When HfBa2O4 [I4/mmm] is calculated with PBEsol, the unit-cell volume is 230.8 Å³ and the number of atoms in the cell is 14.
We ran r2SCAN on TlNdLi2 [Fm-3m] and found that its unit cell volume is 338.7 Å³, its number of formula units Z is 4 and its volume per atom is 21.17 Å³.
We ran r2SCAN on KC3 [P-3m1] and found that its volume of the conventional unit cell (Z = 2) is 149.4 Å³ and its volume per atom is 18.67 Å³.
When La4Mg3Ge [P4/mmm] is calculated with PBEsol, the cell volume (Z = 1) is 228.9 Å³.
When anglesite (PbSO4) [Pnma] is calculated with r2SCAN+rVV10, the cell volume V (Z = 4) is 312.2 Å³ and the volume per atom is 13.01 Å³.
We ran MACE-MPA-0 (machine-learned potential) on PbMgO2 [P4/nmm] (remark: doubtful: it relaxed to a cell whose proportions differ from the given one's by over 8%) and found that its unit cell volume (8 atoms) is 143.1 Å³.
We ran r2SCAN on MnNbSi [P4/nmm] and found that its unit-cell volume is 85.08 Å³ and its number of formula units Z is 2.
When LiSb3O8 [P2] is calculated with HSE06, the volume of the conventional unit cell (12 atoms) is 132.7 Å³ and the volume per atom is 11.06 Å³.
We ran r2SCAN+rVV10 on CsSbO2 [C2/c] and found that its unit cell volume (16 atoms) is 369.0 Å³.
We ran r2SCAN+rVV10 on CsLaS2 [P-3m1] and found that its volume of the conventional unit cell is 130.1 Å³ and its number of atoms in the cell is 4.
We ran HSE06 on CrKCs2F6 [Fm-3m] and found that its volume of the unit cell is 746.4 Å³ and its number of formula units Z is 4.
We ran PBE+D3(BJ) on BiSbSeTe2 [P2_1/m] and found that its volume of the unit cell (Z = 2) is 307.6 Å³.
When Mg2Si [Fm-3m] is calculated with HISS, the unit cell volume is 253.7 Å³ and the number of formula units Z is 4.
We ran r2SCAN on Zn4Ta2N [P3] and found that its cell volume V (Z = 9) is 869.4 Å³ and its volume per atom is 13.80 Å³.
We ran PBEsol on Ga3PBi2 [Imm2] and found that its volume of the unit cell is 327.2 Å³, its number of atoms in the cell is 12 and its volume per atom is 27.26 Å³.
When Lu48Er15Si [P-6m2] is calculated with PBEsol, the volume of the conventional unit cell (Z = 1) is 1760 Å³ and the volume per atom is 27.50 Å³.
We ran PBEsol on PbSi5C3Ge3 [Cm] and found that its volume of the conventional unit cell (Z = 2) is 386.5 Å³.
We ran r2SCAN+rVV10 on Na3SbTe3 [R3c] and found that its unit-cell volume (hexagonal axes) is 1289 Å³, its number of formula units Z is 6 and its volume per atom is 30.68 Å³.
We ran PET-OMAD-S (machine-learned potential) on WC-type TaAs and found that its unit cell volume (2 atoms) is 34.14 Å³.
We ran PET-OMat-S+D3(BJ) (machine-learned potential) on CuGa5Se8 [P-42m] and found that its unit cell volume (Z = 1) is 328.1 Å³.
We ran r2SCAN+U on MnFe2TiO6 [Pna21] and found that its cell volume V is 450.8 Å³ and its number of atoms in the cell is 40.
We ran r2SCAN+rVV10 on GaN and found that its volume of the conventional unit cell (4 atoms) is 45.20 Å³.
When alpha-quartz SiO2 [P3_221] is calculated with rigid-ion Morse (force field), the volume of the unit cell is 114.1 Å³ and the number of atoms in the cell is 9.
We ran r2SCAN on InSrN [P4/nmm] and found that its unit-cell volume is 125.1 Å³ and its number of atoms in the cell is 6.